Simulation summary

1. hexagonal-diamond Ge [P63/mmc]: BEEF-vdW lowest zone-center optical phonon frequency (negative if imaginary) 63.56 cm⁻¹
2. CaFe2O4-type BaLa2O4, Ba-on-La antisite defect (BaLa), 4c site (0.08, 0.25, 0.39): r2SCAN with HSE06 band edges full width at half maximum of the emission band at 300 K for electron capture at charge 0 0.54 eV
3. MgSn2WO6 [R3]: r²SCAN (remark: doubtful) volume 13.2 Å³ per atom
4. orthorhombic LaFeO3 [Pnma], La 3d5/2 core level: r2SCAN+U core-electron binding energy (CEBE) measured from the VB top 829.69 eV
5. LaGaO3 [Pm-3m]: HSE06 net magnetization 0.00 Bohr magnetons per atom
6. Ta2CoSi2 [P4/mbm]: r²SCAN C33 262.3 GPa, C44 123.3 GPa, isotropic Poisson ratio (VRH) 0.309, polycrystalline longitudinal sound velocity 5.641 km s⁻¹, S-wave velocity of the polycrystalline material 2.966 km s⁻¹, Debye temperature (elastic) 409.4 K
7. CuSiTe2 [P3m1]: r²SCAN volume 24.1 Å³ per atom
8. MoAl12 [Im-3]: r²SCAN Drude plasma energy 3.8 eV, Fermi-surface rms of the electron group velocity 0.59 ×10⁶ m/s, ω_log 26 meV, Allen–Dynes root-mean-square phonon frequency ω_2 30 meV, electron-phonon coupling constant λ times mean square phonon energy 260 meV², phonon energy at which the cumulative electron-phonon coupling λ(ω) reaches half its total 28 meV
9. silicon, interstitial Au (Au_i): r2SCAN with HSE06 band edges number of unpaired electrons in the +1 charge state 0.00, number of unpaired electrons in the 0 charge state 1
10. Y3ZnIn2 [P4/mmm], reaction: uptake_H2: the RPA on a reaction (on r2SCAN's orbitals) RPA energy released on H2 uptake 2.28 eV per molecule
11. Zr5InPb3 [P63/mcm]: r²SCAN B_0 104 GPa
12. hafnium triselenide [P2_1/m], As substituting for Se (AsSe), 2e Wyckoff site, (x, y, z) = (0.61, 0.25, 0.83): HSE06 trap level E_t − E_v (1+/0) 0.14 eV, trap depth E_c − E_t (1+/0) 0.80 eV, trap level E_t − E_v (0/1-) 0.57 eV, trap depth E_c − E_t (0/1-) 0.37 eV
13. TiAg2Zn4 [Cmmm]: r²SCAN interband contribution to ε_2 at 3 eV 16, interband contribution to ε_2 at 5 eV 4.6
14. Y0.63Sc0.21Zr0.09Hf0.07O1.053N0.351 glass: r2SCAN+rVV10 (remark: a learned potential made the glass) electronic dielectric constant ε_el 4.76, static dielectric constant (electronic + ionic) 21.1
15. (TiO2)0.347(Nb2O5)0.156(ZrO2)0.277(SiO2)0.22 glass: r2SCAN+rVV10 (remark: a learned potential made the glass; this method failed its lab check; its conductivities tend to be low) thermal conductivity at 300 K from Allen-Feldman theory 0.904 W m-1 K-1, thermal diffusivity (300 K) 0.392 mm²/s
16. gallium(III) nitride, Cl_i diffusion, singly negative: HSE06 (remark: this method missed its lab check) migration barrier in the (0 0 1) plane 1.11 eV